PBEsol run on GaAl2N3 (space group P-3m1) finished: volume of the unit cell (Z = 1) = 51.95 Å³, volume per atom = 8.659 Å³
HSE06 run on BiScTe3 (space group R3m) finished: volume of the unit cell (hexagonal axes, 15 atoms) = 494.3 Å³
HISS run on ZrNiCuAl (space group F-43m) finished: volume of the unit cell = 231.1 Å³, number of formula units Z = 4
LDA run on SnHg3S4 (space group P-43m) finished: volume of the unit cell (8 atoms) = 214.7 Å³
TM run on KGaTe2 (space group I-42d) finished: volume of the unit cell (16 atoms) = 548.8 Å³, volume per atom = 34.30 Å³
r2SCAN+rVV10 run on NaAsS2 (space group P2_1/c) finished: volume of the unit cell = 363.4 Å³, number of atoms in the cell = 16, volume per atom = 22.71 Å³
PET-OMAD-S (machine-learned potential) run on Pt2NCl (space group P-4m2) finished: volume of the unit cell = 59.97 Å³, number of atoms in the cell = 4
r2SCAN+rVV10 run on BaGaSn (space group P6_3/mmc) finished: volume of the unit cell (12 atoms) = 376.0 Å³
SevenNet-l3i5 (machine-learned potential) run on Ni2CuIn5 (space group Imm2) finished: volume of the unit cell = 327.7 Å³, number of formula units Z = 2
r²SCAN run on In4HgSeTe2 (space group P2/m) finished: volume of the unit cell (Z = 1) = 227.6 Å³
r²SCAN run on BaMn4GeSe3 (space group Amm2) finished: volume of the unit cell (Z = 2) = 472.7 Å³
r2SCAN+rVV10 run on AlTaWO7 (space group C2/m) finished: volume of the unit cell = 852.8 Å³, number of atoms in the cell = 80, volume per atom = 10.66 Å³
HSE06+D3 run on C5H4N2O3Se2 (space group P-1) finished: volume of the unit cell (32 atoms) = 386.6 Å³
MS0 run on YSc2InN4 (space group P4mm) finished: volume of the unit cell (Z = 1) = 101.4 Å³, volume per atom = 12.67 Å³
r²SCAN run on BaLaPb (space group I4/mmm) finished: volume of the unit cell (12 atoms) = 494.0 Å³
r²SCAN run on Ge4SnSe2Te3 (space group R3m) finished: volume of the unit cell (hexagonal axes) = 810.2 Å³, number of atoms in the cell = 30